Formula; Symmetry; Theory; Remark; Result
GaSiSe3; P-31m; r2SCAN+rVV10; -; "unit cell volume (10 atoms) 230.8 Å³; volume per atom 23.08 Å³"
cotunnite-type PbBr2; Pnma; r2SCAN+SOC; -; "unit cell volume 382.4 Å³; number of atoms in the cell 12"
BaP2N4; P-31m; r2SCAN; -; "unit cell volume 185.2 Å³; number of atoms in the cell 14"
MgS2; R-3m; PBEsol; -; "unit cell volume (hexagonal axes) 182.1 Å³; number of formula units Z 3"
Mg2Pd; I4/mcm; PET-OMat-S (machine-learned potential); -; "unit cell volume 231.0 Å³; number of atoms in the cell 12"
rock-salt PbTe; Fm-3m; PBE; -; "unit cell volume (Z = 4) 281.5 Å³; volume per atom 35.19 Å³"
BaBe2ZnB2O6F2; P-3; PBEsol; -; "unit cell volume (14 atoms) 140.1 Å³; volume per atom 10.01 Å³"
ordered CuGa0.5Al0.5Te2; I-42m; r2SCAN; -; "unit cell volume 437.6 Å³; number of atoms in the cell 16"
BaMn2Bi2; I4/mmm; PET-OMat-S (machine-learned potential); doubtful: it relaxed to a cell whose proportions differ from the given one's by over 8%; "unit cell volume 293.2 Å³; number of atoms in the cell 10"
SrCu2O3; Cmmm; CHGNet 0.3.0 (machine-learned potential); -; "unit cell volume 162.2 Å³; number of formula units Z 2"
VCr2C2; Cmc21; r2SCAN; -; "unit cell volume 183.0 Å³; number of formula units Z 4; volume per atom 9.152 Å³"
Mn3S2Te; P63mc; SevenNet-l3i5 (machine-learned potential); -; unit cell volume (12 atoms) 297.6 Å³
SiGeTe2I2; P-1; rVV10; doubtful: it relaxed to a cell whose proportions differ from the given one's by over 8%; "unit cell volume 436.5 Å³; number of formula units Z 2"
HgBe7Te8; Pm; r2SCAN; -; unit cell volume (Z = 1) 386.7 Å³
In4BAs4Sb; R3m; r2SCAN; -; "unit cell volume (hexagonal axes) 807.6 Å³; number of formula units Z 3"
chromium mononitride; P-6m2; MACE-MPA-0 (machine-learned potential); -; "unit cell volume (Z = 1) 15.98 Å³; volume per atom 7.989 Å³"